{"formula": "HfNbGaC", "sg": "P-3m1, no. 164", "xc": "r2SCAN", "bulk modulus [GPa]": 167}
{"formula": "InSnF3", "sg": "Cm, no. 8", "xc": "r2SCAN+rVV10", "bulk modulus [GPa]": 11}